Simulation summary

r2SCAN+rVV10 predicts that MgCa3Br2Cl6 (space group C2/m) has a m*_DOS (electrons) of 0.62 m_0, a NC (300 K) of 1.2e+19 cm^-3, a gap to the next-higher conduction band of 0.62 eV, a mh of 3.4 m_0, a hole density-of-states effective mass of 4.0 m_0 and a VB effective density of states at 300 K of 2e+20 cm^-3. r²SCAN gives the scandium indium chromium sulfide ScIn2CrS6 (space group R3) a m*_DOS (electrons) of 2.3 m_0, a NC (300 K) of 8.9e+19 cm^-3, a gap to the next-higher conduction band in the same spin channel of 0.08 eV, a mh of 2.5 m_0, a hole density-of-states effective mass of 4.7 m_0 and a VB effective density of states at 300 K of 2.6e+20 cm^-3.